DFT results

compound  symmetry  functional  electron band mass [mₑ]
Ba2MgZrSe5  Cmc21  r²SCAN+rVV10  0.59